Computed values

When Co2MoN3 in No. 44 is calculated with r2SCAN meta-GGA, the unit-cell volume (Z = 2) is 132.0 Å³.